Calculations on Rb3Ag3P2 in R-3m with r2SCAN+rVV10 yield a conventional cell volume (hexagonal axes, 24 atoms) of 669.1 Å³ and a volume per atom of 27.88 Å³.

Calculations on SrBON in P2_1/c, no. 14 with r2SCAN meta-GGA yield a unit cell volume (Z = 12) of 613.0 Å³.

With r2SCAN+rVV10, we obtain for LiBiCl4 in I41/a a unit cell volume (Z = 4) of 560.4 Å³.

With r2SCAN+rVV10, we obtain for TaNCl in P2_1/m, no. 11 a unit-cell volume (12 atoms) of 206.4 Å³.

Calculations on InSnSb in I4mm, no. 107 with DFT (PBEsol) yield a unit-cell volume (6 atoms) of 157.3 Å³.

Calculations on HfZrSn2O8 in P422, no. 89 with r2SCAN meta-GGA yield a unit cell volume of 134.2 Å³ and a number of atoms in the cell of 12.

Calculations on Cs2CdSbH in P21/m with r2SCAN meta-GGA yield a volume of the conventional unit cell of 389.8 Å³ and a number of atoms in the cell of 10.

With r2SCAN meta-GGA, we obtain for Sr3Au2Te2 in R-3m, no. 166 a unit cell volume (hexagonal axes) of 1369 Å³, a number of formula units Z of 6 and a volume per atom of 32.59 Å³.

With rigid-ion Morse (force field), we obtain for Ca2SnTiO6 in P4/mmm, no. 123 a unit cell volume of 121.9 Å³ and a number of atoms in the cell of 10.

With DFT-LDA, we obtain for ZrWSe3Te in P3m1, no. 156 a cell volume of 132.6 Å³ and a number of atoms in the cell of 6.

With r2SCAN meta-GGA, we obtain for YCo3O6 in Cmcm a cell volume (Z = 4) of 429.6 Å³ and a volume per atom of 10.74 Å³.

Calculations on CdGe5Mo2O12 in P312, no. 149 with r2SCAN+U yield a cell volume (20 atoms) of 274.0 Å³.

With r2SCAN meta-GGA, we obtain for Ca2MnCrN4 in Pmmn a unit-cell volume (16 atoms) of 212.3 Å³.

With DFT-LDA, we obtain for Al5P4As in I-4 a volume of the unit cell of 411.9 Å³, a number of formula units Z of 2 and a volume per atom of 20.59 Å³.

With vdW-DF-cx, we obtain for Sr2TeCl2 in R-3m a conventional cell volume (hexagonal axes, 15 atoms) of 483.6 Å³.

With GFN1-xTB (tight binding), we obtain for SnGeSi in P-3m1, no. 164 a unit cell volume of 155.4 Å³, a number of formula units Z of 2 and a volume per atom of 25.90 Å³.